Simulation summary

- C12H11N3O5 (P21): HSE06 calculated smallest valence-to-conduction band separation at the same k-point 3.22 eV, calculated Eg (with SOC) 3.09 eV
- β-SeO2 (Pmc21), electrons: HSE06 + SOC peak thermoelectric power factor per relaxation time at 300 K 16 ×10¹⁰ W/(m K² s), peak thermoelectric power factor per relaxation time at 600 K 36 ×10¹⁰ W/(m K² s), peak thermoelectric power factor per relaxation time at 900 K 48 ×10¹⁰ W/(m K² s)
- Zn4IrCu (I4/mmm): PBEsol lowest q = 0 optical phonon frequency ν_opt (minus sign if imaginary) 50.63 cm⁻¹
- Sc4SnSbN (Cmcm), Sb-121 Mossbauer data: r2SCAN Sb isomer shift δ (vs. InSb) 1.78 mm/s, signed quadrupole coupling constant (QCC) of Sb 1.51 mm/s, EFG tensor eigenvalue Vzz for Sb -3.43 ×10²¹ V/m², Sb quadrupolar asymmetry parameter ηQ 0.06